Calculated properties

At the r2SCAN level, ZrNbCu2Sn4 (P4mm) shows a plasma frequency of 2.50 eV, a rms Fermi velocity of 4.45 ×10⁵ m/s, a resistivity times mean free path of 37.1 ×10⁻¹⁶ Ω m², a lowest plasma frequency of 1.67 eV, a highest plasma frequency of 2.83 eV and a resistivity times mean free path along best axis of 29.5 ×10⁻¹⁶ Ω m².
At the r2SCAN level, Sn4AuPt3Ca2 (P-4m2, no. 115) shows a plasma frequency of 4.75 eV, a rms Fermi velocity of 7.08 ×10⁵ m/s, a resistivity times mean free path of 16.0 ×10⁻¹⁶ Ω m², a lowest plasma frequency of 2.83 eV, a highest plasma frequency of 5.46 eV and a resistivity times mean free path along best axis of 12.1 ×10⁻¹⁶ Ω m².
According to r2SCAN, Pt9In2Al (P4/mmm) has a plasma frequency of 4.36 eV, a rms Fermi velocity of 3.99 ×10⁵ m/s, a resistivity times mean free path of 11.5 ×10⁻¹⁶ Ω m², a lowest plasma frequency of 3.73 eV, a highest plasma frequency of 4.64 eV and a resistivity times mean free path along best axis of 10.1 ×10⁻¹⁶ Ω m².
At the r2SCAN level, ZnFeCa2N (P4/mmm, no. 123) shows a plasma frequency of 3.14 eV, a rms Fermi velocity of 4.14 ×10⁵ m/s, a resistivity times mean free path of 22.4 ×10⁻¹⁶ Ω m², a lowest plasma frequency of 2.51 eV, a highest plasma frequency of 4.12 eV and a resistivity times mean free path along best axis of 15.5 ×10⁻¹⁶ Ω m².
According to r2SCAN, SrMg5Al2 (Immm) has a plasma frequency of 4.52 eV, a rms Fermi velocity of 7.24 ×10⁵ m/s, a resistivity times mean free path of 18.3 ×10⁻¹⁶ Ω m², a lowest plasma frequency of 4.48 eV, a highest plasma frequency of 4.57 eV and a resistivity times mean free path along best axis of 18.2 ×10⁻¹⁶ Ω m².
At the r2SCAN level, Mg2Hf3Ag2 (Cmmm) shows a plasma frequency of 3.62 eV, a rms Fermi velocity of 3.83 ×10⁵ m/s, a resistivity times mean free path of 16.6 ×10⁻¹⁶ Ω m², a lowest plasma frequency of 2.33 eV, a highest plasma frequency of 4.28 eV and a resistivity times mean free path along best axis of 13.0 ×10⁻¹⁶ Ω m².
According to r2SCAN, GaRuFeTi (I-4m2, no. 119) has a plasma frequency of 1.84 eV, a rms Fermi velocity of 2.54 ×10⁵ m/s, a resistivity times mean free path of 43.5 ×10⁻¹⁶ Ω m², a lowest plasma frequency of 1.06 eV, a highest plasma frequency of 2.13 eV and a resistivity times mean free path along best axis of 31.7 ×10⁻¹⁶ Ω m².
According to r2SCAN, Rh8Y3Ca (R3m, no. 160) has a plasma frequency of 4.08 eV, a rms Fermi velocity of 4.63 ×10⁵ m/s, a resistivity times mean free path of 14.2 ×10⁻¹⁶ Ω m², a lowest plasma frequency of 3.87 eV, a highest plasma frequency of 4.18 eV and a resistivity times mean free path along best axis of 13.6 ×10⁻¹⁶ Ω m².